NiN (nickel nitride) in F4̄3m by DFT-r2SCAN -> volume of the unit cell (8 atoms) 78.61 Å³, volume per atom 9.826 Å³
Pb₃SSe₂ in C2/m by DFT-PBEsol -> unit cell volume (12 atoms) 329.7 Å³, volume per atom 27.48 Å³
Y₄HgCl₁₂ (yttrium mercury chloride) in C2/m by r2SCAN+rVV10 -> volume of the unit cell (68 atoms) 1690 Å³
Na₂PbCdCl₆ (sodium lead cadmium chloride) in R3 by SevenNet-l3i5 (machine-learned potential) -> cell volume V (hexagonal axes, 30 atoms) 834.1 Å³
intermetallic W₂Al in I4/mcm by DFT-HSE06 -> conventional cell volume (12 atoms) 181.8 Å³, volume per atom 15.15 Å³
LiNi₂AlO₆ (lithium nickel aluminum oxide) in C2/m by r2SCAN+U+rVV10 -> unit cell volume 192.6 Å³, number of atoms in the cell 20, volume per atom 9.630 Å³
intermetallic NbW in Pmm2 by DFT-PBEsol -> cell volume V 134.7 Å³, number of formula units Z 4, volume per atom 16.83 Å³
W4Mo in Fmmm by PET-MAD-S 1.6 (machine-learned potential) -> unit cell volume 318.2 Å³, number of formula units Z 4
BaSiF₆ in R3̄ by r2SCAN+rVV10 -> volume of the conventional unit cell (hexagonal axes) 302.6 Å³, number of formula units Z 3
La3ScO6 in R3 by DFT-HSE06 -> unit cell volume (hexagonal axes) 470.5 Å³, number of formula units Z 3
GeSi2C2Sn in I-4m2 by DFT-PBEsol -> conventional cell volume 183.6 Å³, number of formula units Z 2, volume per atom 15.30 Å³
Ba₅Sb₂OS in P4/mmm by DFT-HSE06 -> unit cell volume 328.4 Å³, number of atoms in the cell 9